DFT results

formula & space group & system & method & remark & result \\
\hline
VIr2Rh & P4/mmm & - & r²SCAN+SOC & - & DOS near E$_F$ (about ±0.2 eV) 0.492 states/eV per atom; Fermi-surface average of v$_F$ 5.057 10⁵ m/s \\
NiRu & Pm-3m & on the lattice of NiCu & HSE & - & DOS near E$_F$ (about ±0.2 eV) 0.585 states/eV per atom; highest spin magnetic moment among all atomic sites 0.000 Bohr magnetons \\
Zr$_2$CuAl & Pmmm & - & DFT-LDA & - & DOS near E$_F$ (about ±0.2 eV) 0.764 states/eV per atom; Fermi-surface average of v$_F$ 4.294 10⁵ m/s \\
Pt5Ge & Cmmm & - & r²SCAN & - & DOS near E$_F$ (about ±0.2 eV) 0.845 states/eV per atom \\
Mg3Ti4Al & P4/mmm & - & HISS & - & DOS near E$_F$ (about ±0.2 eV) 0.395 states/eV per atom \\
TaNb6 & I4/mmm & +0.8% biaxial strain in the (001) plane & HSE & doubtful: the k-mesh, or the interpolation on it, may be too coarse & DOS near E$_F$ (about ±0.2 eV) 1.151 states/eV per atom \\
Ta$_3$Fe$_2$Au & P4/mmm & in the Zr$_3$Fe$_2$Au lattice & HSE & doubtful: the cell isn't fully relaxed & DOS near E$_F$ (about ±0.2 eV) 0.683 states/eV per atom; electron spin polarization in an energy window around E$_F$ -6.32 %; highest spin magnetic moment among all atomic sites 2.929 Bohr magnetons \\
ScPtPd$_2$ & P4/mmm & at 5 GPa & WC+SOC & - & DOS near E$_F$ (about ±0.2 eV) 0.734 states/eV per atom; Fermi-surface average of v$_F$ 3.555 10⁵ m/s \\
Ba$_2$MnO$_3$ & Immm & - & GGA-PBEsol & - & DOS near E$_F$ (about ±0.2 eV) 0.190 states/eV per atom; electron spin polarization in an energy window around E$_F$ -10.44 %; Voigt–Reuss–Hill shear modulus 43.68 GPa; isotropic Young's modulus in the Voigt–Reuss–Hill (VRH) scheme 112.7 GPa; highest spin magnetic moment among all atomic sites 2.830 Bohr magnetons; Poisson's ratio ν$_H$ in the Hill approximation 0.290 \\
Ti2SiGe & Cmmm & - & DFT-LDA & - & DOS near E$_F$ (about ±0.2 eV) 0.635 states/eV per atom \\
LaScGe$_2$ & Amm2 & - & GGA-PBEsol & - & DOS near E$_F$ (about ±0.2 eV) 0.764 states/eV per atom; Fermi-surface average of v$_F$ 2.915 10⁵ m/s; Voigt–Reuss–Hill shear modulus 40.50 GPa; isotropic Young's modulus in the Voigt–Reuss–Hill (VRH) scheme 103.7 GPa; Drude plasma energy ħω_p averaged over directions 3.024 eV; ρ × λ (directional average) 18.72 10⁻¹⁶ Ω m² \\
RuAl$_5$ & P$\bar{3}$m1 & - & SCAN & - & DOS near E$_F$ (about ±0.2 eV) 0.416 states/eV per atom \\
Co$_3$IrGe$_4$ & C2/m & - & HSE12s & - & DOS near E$_F$ (about ±0.2 eV) 0.253 states/eV per atom \\
CeNi$_2$Si$_2$ & I4/mmm & - & PBEsol+SOC & - & DOS near E$_F$ (about ±0.2 eV) 1.198 states/eV per atom \\
HfTaSe$_2$Te$_2$ & Cm & 2D sheet, 2 ML & optB86b-vdW & - & DOS near E$_F$ (about ±0.2 eV) 0.490 states/eV per atom \\
TaMo7 & P4/mmm & -2.4% uniaxial strain along [110] & BLYP & doubtful & DOS near E$_F$ (about ±0.2 eV) 0.528 states/eV per atom \\
ordered Ag$_2$Te$_{0.5}$S$_{2.5}$ & I4/m & at 2.5 GPa & HSE & - & DOS near E$_F$ (about ±0.2 eV) 0.390 states/eV per atom \\
Hf2CrB6 & P6/mmm & (10-10) surface, 13.8 Å film & r²SCAN & - & DOS near E$_F$ (about ±0.2 eV) 0.295 states/eV per atom; electron spin polarization in an energy window around E$_F$ 16.12 %; highest spin magnetic moment among all atomic sites 2.410 Bohr magnetons \\
SrMgAl$_3$ & I$\bar{4}$m2 & - & r²SCAN & - & DOS near E$_F$ (about ±0.2 eV) 0.254 states/eV per atom; Voigt–Reuss–Hill shear modulus 41.16 GPa; isotropic Young's modulus in the Voigt–Reuss–Hill (VRH) scheme 97.64 GPa; elastic tensor component C$_{11}$ 91.65 GPa; elastic tensor component C$_{12}$ 32.14 GPa; elastic tensor component C$_{13}$ 25.61 GPa \\
IrCd2 & Fm-3m & on the lattice of IrIn2 & GGA-PBEsol & - & DOS near E$_F$ (about ±0.2 eV) 0.445 states/eV per atom; Fermi-surface average of v$_F$ 5.846 10⁵ m/s \\
AuAg & P$\bar{6}$m2 & - & DFT-LDA & - & DOS near E$_F$ (about ±0.2 eV) 0.294 states/eV per atom; Fermi-surface average of v$_F$ 12.71 10⁵ m/s \\
PdCu$_2$In$_2$ & R$\bar{3}$m & - & GGA-PBEsol & - & DOS near E$_F$ (about ±0.2 eV) 0.260 states/eV per atom \\
Co$_3$Ni$_2$ & P4/mmm & - & HSE03 & - & DOS near E$_F$ (about ±0.2 eV) 0.452 states/eV per atom; electron spin polarization in an energy window around E$_F$ -52.93 %; highest spin magnetic moment among all atomic sites 2.115 Bohr magnetons \\
CsZn4BiAs2 & P4/mmm, No. 123 & pressurized to 2 GPa & HISS+SOC & - & DOS near E$_F$ (about ±0.2 eV) 0.037 states/eV per atom \\